Calculated properties

r2SCANh run on Tl2CdTe2 (Ibam) finished: εs = 25.9
r2SCAN run on ZnIn2TiO6 (zinc indium titanium oxide) (#146), -3% uniaxial strain along [0001] finished: εs = 19.4
r2SCAN run on CuMg14AlO16 (copper magnesium aluminum oxide) (#47) finished: εs = 21.9
r2SCAN run on Ag2BeSnS4 (silver beryllium tin sulfide) (#121) finished: εs = 9.5
r2SCAN run on CuSc5Se8 (F-43m) finished: εs = 15.2
r2SCAN+D4 run on KBrF6 (#148), on the lattice of KClF6 finished: εs = 7.1
r2SCAN run on alpha-BaHf(PO4)2 finished: εs = 12.3
PBEsol run on Cs2Na2Mg4As3P (#107), at 4 GPa (remark: doubtful) finished: εs = 13.5
r2SCAN and r2SCAN+rVV10 run on Cu2Al2Te3S (#5) finished: εs = 9.9
r2SCAN run on TiFeCoAl (F-43m) finished: εs = 53.0
r2SCAN and r2SCAN+rVV10 run on BiAuSeS (R3m) finished: εs = 29.7
r2SCAN+U and HSE06 run on Mg2MnSnO6 (magnesium manganese tin oxide) (#146) finished: εs = 13.0
r2SCAN run on triclinic CaSi2O5 finished: εs = 9.3